Computed values

Task: estimate the r²SCAN+rVV10 result for Pt2CrO7 (space group P21).
Answer: magnetic moment per formula unit 0.00 μB

Task: estimate the DFT (r2SCAN) result for Li₂BaMgP₂O₈ (space group P3̄).
Answer: magnetic moment 0.00 μB per formula unit

Q: What does DFT (r2SCAN) give for AlPrGe (space group I4₁md) (remark: other calculations of this phase find no net moment)?
A: The total magnetic moment is 2.30 μB per formula unit.

Q: What does OFR2 give for B2 CoHf (remark: the magnetic order is undecided)?
A: The total spin moment per formula unit is 0.97 μB.

Task: estimate the hybrid DFT (HSE06) result for FeNi5As (space group P4/mmm) (remark: other calculations of this phase find no net moment).
Answer: net magnetic moment 5.19 μB per formula unit

Q: What does DFT (r2SCAN) give for V₆HfLi₂N₉ (space group P6₃/mcm) (remark: the magnetic order is undecided)?
A: The net moment is 0.00 μB per formula unit.

Q: What does DFT (LDA) give for PuNTe (space group P4/nmm) (remark: another spin order may be lower)?
A: The magnetic moment is 3.46 μB/formula unit.

Q: What does r²SCAN+U give for PaLuCeO₆ (space group Cmcm)?
A: The magnetic moment is 0.00 μB per formula unit.

Task: estimate the B3LYP result for columbite manganese niobate (remark: in its own antiferromagnetic order).
Answer: net moment 0.00 μB per formula unit

Task: estimate the DFT (r2SCAN) result for Li2GeN2 (space group P-3m1).
Answer: magnetic moment 0.00 μB per formula unit

Q: What does DFT (r2SCAN) give for Si₂C (disilicon carbide) (space group P4₂/ncm)?
A: The magnetic moment is 0.00 μB/formula unit.

Q: What does r²SCAN+rVV10 give for Cs2SrAu2Bi2 (space group I41/amd)?
A: The net moment per formula unit is 0.00 μB.